{"compound": "La2Mg15Ag2", "space_group": "R-3m", "method": "r²SCAN", "real dielectric function ε1(633 nm)": -14, "dielectric loss factor ε″ at 633 nm wavelength": 18}
{"compound": "Sr3Ga4Sn4", "space_group": "Immm", "method": "r²SCAN", "real dielectric function ε1(633 nm)": 7.4, "dielectric loss factor ε″ at 633 nm wavelength": 21}
{"compound": "VCr2Ru", "space_group": "F-43m", "method": "r²SCAN", "real dielectric function ε1(633 nm)": 5.8, "dielectric loss factor ε″ at 633 nm wavelength": 39}
{"compound": "Ca8NiAu2", "space_group": "C2/m", "method": "r²SCAN", "real dielectric function ε1(633 nm)": -9.8, "dielectric loss factor ε″ at 633 nm wavelength": 8.7}
{"compound": "MgPtCu2", "space_group": "I-4m2", "method": "r²SCAN", "real dielectric function ε1(633 nm)": -10, "dielectric loss factor ε″ at 633 nm wavelength": 17}
{"compound": "PtIrS4", "space_group": "C2/m", "method": "r2SCAN+rVV10", "real dielectric function ε1(633 nm)": 7.9, "dielectric loss factor ε″ at 633 nm wavelength": 9.3}
{"compound": "Sc2Pd3Al", "space_group": "P-3m1", "method": "r²SCAN", "real dielectric function ε1(633 nm)": -5.9, "dielectric loss factor ε″ at 633 nm wavelength": 5.5}
{"compound": "BaMg11Zn", "space_group": "C2/m", "method": "r²SCAN", "real dielectric function ε1(633 nm)": -25, "dielectric loss factor ε″ at 633 nm wavelength": 17}
{"compound": "SrLa2P", "space_group": "R3m", "method": "r2SCAN+rVV10", "real dielectric function ε1(633 nm)": -1.3, "dielectric loss factor ε″ at 633 nm wavelength": 8.1}
{"compound": "Sc3Ir2In", "space_group": "P4/mmm", "method": "r²SCAN", "real dielectric function ε1(633 nm)": -3.3, "dielectric loss factor ε″ at 633 nm wavelength": 17}
{"compound": "La4TiN5", "space_group": "I4", "method": "r²SCAN", "real dielectric function ε1(633 nm)": 6.8, "dielectric loss factor ε″ at 633 nm wavelength": 2.7}
{"compound": "DyCd2", "space_group": "P6/mmm", "method": "r²SCAN", "real dielectric function ε1(633 nm)": -7.4, "dielectric loss factor ε″ at 633 nm wavelength": 12}
{"compound": "TiNbGaAl", "space_group": "Pmmm", "method": "r²SCAN", "real dielectric function ε1(633 nm)": -2.0, "dielectric loss factor ε″ at 633 nm wavelength": 16}
{"compound": "AgGa9Al2", "space_group": "C2/m", "method": "r²SCAN", "real dielectric function ε1(633 nm)": -35, "dielectric loss factor ε″ at 633 nm wavelength": 36}
{"compound": "Co2CrGa", "space_group": "P4/mmm", "method": "r²SCAN", "real dielectric function ε1(633 nm)": 14, "dielectric loss factor ε″ at 633 nm wavelength": 25}
{"compound": "BaCa2MgAg4", "space_group": "R-3m", "method": "r²SCAN", "real dielectric function ε1(633 nm)": -12, "dielectric loss factor ε″ at 633 nm wavelength": 15}